{"compound": "V2DyO6", "space_group": "P-31m", "method": "DFT (PBEsol)", "volume of the conventional unit cell [Å³]": 102.2, "number of atoms in the cell": 9, "volume per atom [Å³]": 11.36}
{"compound": "GeSi3O8", "space_group": "P2/m", "method": "DFT (r2SCAN)", "volume of the conventional unit cell [Å³]": 97.89, "number of formula units Z": 1, "volume per atom [Å³]": 8.158}
{"compound": "Cd2RhMg3", "space_group": "P4/mmm", "method": "DFT (LDA)", "volume of the conventional unit cell [Å³]": 104.8, "number of atoms in the cell": 6, "volume per atom [Å³]": 17.47}
{"compound": "zinc-blende GeC", "space_group": "F-43m", "method": "DFT (PBEsol)", "volume of the conventional unit cell (Z = 4) [Å³]": 95.50}
{"compound": "B7O4", "space_group": "P-3m1", "method": "r²SCAN+rVV10", "volume of the conventional unit cell (22 atoms) [Å³]": 199.3}
{"compound": "NiAc2H6", "space_group": "P21/m", "method": "DFT (r2SCAN)", "volume of the conventional unit cell (Z = 2) [Å³]": 254.3}
{"compound": "CoIrMnGe", "space_group": "F-43m", "method": "PET-OMat-S (machine-learned potential)", "volume of the conventional unit cell [Å³]": 212.1, "number of atoms in the cell": 16}
{"compound": "AlGa2Zr", "space_group": "Fm-3m", "method": "DFT (PBEsol)", "volume of the conventional unit cell [Å³]": 281.4, "number of atoms in the cell": 16}